First-principles data

Cd4Mg2S5Te [P3m1] by PET-MAD-S 1.6+D3(BJ) (machine-learned potential) => unit cell volume (Z = 1) 307.0 Å³
Ga2Ir2Ca [P4/mbm] by rMS-RPBEl => volume of the unit cell (Z = 2) 162.8 Å³
Au2MnHf6 [Pmc21] by DFT-r2SCAN => cell volume V (18 atoms) 355.9 Å³, volume per atom 19.77 Å³
SbInSe2Te [Cm] by PBE+D3(BJ) => cell volume (20 atoms) 544.0 Å³
Ge2MoN4 [P63/mmc] by DFT-r2SCAN => conventional cell volume 160.9 Å³, number of formula units Z 2, volume per atom 11.49 Å³
AlCrVB2 [Cmcm] by DFT-r2SCAN => unit-cell volume 198.0 Å³, number of formula units Z 4
Au3Se2 [P-421m] by PET-OMat-S (machine-learned potential) => volume of the unit cell (10 atoms) 233.0 Å³
AuNi2Si [P4/mmm] by DFT-r2SCAN => conventional cell volume (Z = 1) 49.72 Å³, volume per atom 12.43 Å³
HfTiZr4Ga4 [P4/m] by PET-OMat-S (machine-learned potential) => unit cell volume (10 atoms) 195.2 Å³
Na3LiNb4O12 [R3] by SevenNet-l3i5 (machine-learned potential) => unit cell volume (hexagonal axes) 739.6 Å³, number of formula units Z 3
Ni2CoSc4 [R-3m] by DFT-r2SCAN => cell volume V (hexagonal axes, Z = 3) 365.2 Å³
Ga3P2Sb [I-4m2] by DFT-r2SCAN => cell volume V (Z = 2) 274.4 Å³
TiSi3Ge4 [P-43m] by DFT-PBEsol => cell volume (8 atoms) 179.3 Å³
Cu5TeS4 [R3m] by r2SCAN+rVV10 => conventional cell volume (hexagonal axes) 544.2 Å³, number of formula units Z 3
titanium(II) telluride [P-6m2] by PET-MAD-S 1.6 (machine-learned potential) => cell volume 42.72 Å³, number of atoms in the cell 2
tI-Sn5ZnNa2 by DFT-PBE => volume of the unit cell 951.7 Å³, number of atoms in the cell 32